We ran r²SCAN+U on triclinic La2MgMoO6 in No. 2 and found that its elastic modulus c24 is 26.1 GPa, its elastic modulus c25 is 2.3 GPa, its elastic modulus c26 is 14.0 GPa, its elastic modulus c34 is 4.0 GPa, its elastic modulus c35 is 31.1 GPa and its elastic modulus c36 is 12.5 GPa.
We ran r²SCAN+rVV10 on HgIn(11-20) on YPO4(100) (remark: this method failed a lab check: work of separation) and found that its work of separation per unit area is 0.50 J/m^2.
We ran r2SCAN on cubic ZrCo4Rh in No. 216 and found that its log-log slope of magnetic moment versus volume is 0.62 and its inverse volume compressibility is 203 GPa.
When orthorhombic Y3AgAu2Zn2In in No. 38 is calculated with r2SCAN, the dNN(Ag–Zn) is 2.72 Å, the dNN(Ag–In) is 2.80 Å, the dNN(Au–Zn) is 2.81 Å, the dNN(Y–Ag) is 2.95 Å and the dNN(Y–Au) is 2.95 Å.
When orthorhombic BaSrCaF6 in No. 44 is calculated with SevenNet-0 (machine-learned potential), the E_form is -3.87 eV atom⁻¹.
When tetragonal cadmium mercury thiocyanate in No. 82 is calculated with r2SCAN, the Cd-site Vzz is 4.77 ×10²¹ V/m², the asymmetry parameter η of the Cd EFG tensor is 0.00, the asymmetry parameter η of the C EFG tensor is 0.03, the N-site Vzz is -2.99 ×10²¹ V/m² and the asymmetry parameter η of the N EFG tensor is 0.63.
We ran r²SCAN+rVV10 with HSE06 band edges on the NiSi2(110)/InGaZnO4(11-20) contact, coincidence cell 2 (remark: this method failed a lab check: a barrier's change between two metals on one substrate) and found that its n-type SBH is 0.0233 eV and its p-type SBH is 2.96 eV.
We ran r²SCAN+U on monoclinic BiCoO(PO4) in No. 14 and found that its P 3p electron count per atom (filled states) is 1.0, its occupied P 3p band center relative to the valence band maximum is -5.78 eV, its O 2p electron count per atom (filled states) is 5.1 and its occupied O 2p band center relative to the valence band maximum is -3.40 eV.
We ran r²SCAN with the coupling to phonons on orthorhombic Nb5In in No. 65 and found that its r2SCAN electronic specific heat coefficient γ, including any spin-orbit correction is 18.42 mJ/(mol K²).
When monoclinic RaHf(PO4)2 in No. 12 is calculated with HSE06, the calculated band gap is 6.73 eV.
We ran r2SCAN on tetragonal La5Sc4Sn4 in No. 87 and found that its mean atoms-in-molecules (AIM) charge on La is 1.11 e, its mean atoms-in-molecules (AIM) charge on Sc is 1.02 e and its mean atoms-in-molecules (AIM) charge on Sn is -2.23 e.
We ran r²SCAN+U shifted to the HSE06 gap on triclinic CaFeP2O7 in No. 2 and found that its direct-transition absorption onset at α = 1 × 10⁴ cm⁻¹ is 4.54 eV, its calculated energy difference ΔE (absorption onset minus band gap) is 0.25 eV, its direct-transition absorption onset at α = 10 × 10⁴ cm⁻¹ is 6.86 eV, its linear absorption coefficient (direct transitions, 589 nm) is 0.00 per μm and its theoretical maximum power conversion efficiency of a 0.5 μm thick solar cell from direct absorption is 0.0 %.
When orthorhombic Ba2PaO3N in No. 71 is calculated with r2SCAN, the Ba-site Vzz is -13.1 ×10²¹ V/m², the asymmetry parameter η of the Ba EFG tensor is 0.51, the absolute value of the nuclear quadrupole coupling constant of barium is 74.9 MHz, the highest zero-field quadrupole resonance frequency of the Ba nuclei is 39.1 MHz, the Pa-site Vzz is -3.47 ×10²¹ V/m² and the asymmetry parameter η of the Pa EFG tensor is 0.58.
When CoPdSn4 in P4/mmm is calculated with HSE06, the lowest zone-centre optic mode frequency (negative when imaginary) is 78.21 cm^-1.
We ran r2SCAN on orthorhombic Sr2AgGe3 in No. 69 and found that its electronic DOS at the Fermi energy is 0.14 per eV per atom.
When the Mössbauer signal from 121Sb nuclei in monoclinic SnSbAs2 in No. 8 is calculated with r²SCAN+rVV10, the Sb isomer shift relative to InSb is -3.74 mm/s, the Sb quadrupole coupling constant is 1.80 mm/s, the Sb-site Vzz is -4.10 ×10²¹ V/m² and the asymmetry parameter η of the Sb EFG tensor is 0.07.
We ran r2SCAN on monoclinic La4RuZn in No. 15 and found that its mean atoms-in-molecules (AIM) charge on La is 0.95 e, its mean atoms-in-molecules (AIM) charge on Ru is -2.05 e and its mean atoms-in-molecules (AIM) charge on Zn is -1.75 e.
When cubic rubidium magnesium chloride (-0.5% (110) biaxial strain) is calculated with AK13, the direction-averaged optical dielectric constant is 2.390 and the directionally averaged long-wavelength refractive index is 1.546.
When CaNiCuSi2 in I-4m2 is calculated with PBEsol, the lowest zone-centre optic mode frequency (negative when imaginary) is 117.2 cm^-1.
When tetragonal MgHfNi2Bi2 in No. 122 is calculated with HSE06 + spin-orbit coupling, the σaa/τ at zero doping and T = 300 K is 0.016 ×10¹⁸ per Ω m s, the σaa/τ at zero doping and T = 600 K is 0.55 ×10¹⁸ per Ω m s, the σaa/τ at zero doping and T = 900 K is 2.3 ×10¹⁸ per Ω m s, the intrinsic c-axis conductivity normalised by the relaxation time τ at 300 K is 0.024 ×10¹⁸ per Ω m s, the intrinsic c-axis conductivity normalised by the relaxation time τ at 600 K is 0.66 ×10¹⁸ per Ω m s and the intrinsic c-axis conductivity normalised by the relaxation time τ at 900 K is 2.4 ×10¹⁸ per Ω m s.
When monoclinic TlBaFe2Cl8 in No. 12 is calculated with r2SCAN, the paramagnetic Curie temperature θp is 12 K.
We ran r2SCAN on monoclinic Hf4Cu2AsP in No. 6 and found that its bulk modulus K is 160 GPa.
We ran r²SCAN+rVV10 on monoclinic MnCrSe4 in No. 12 and found that its dNN(Mn–Se) is 2.48 Å and its dNN(Cr–Se) is 2.49 Å.
We ran r²SCAN+U on monoclinic manganese(IV) selenite in No. 14 and found that its single-axis rms displacement u_rms (Mn, 0 K) is 0.037 Å, its single-axis rms displacement u_rms (Se, 0 K) is 0.039 Å and its single-axis rms displacement u_rms (O, 0 K) is 0.058 Å.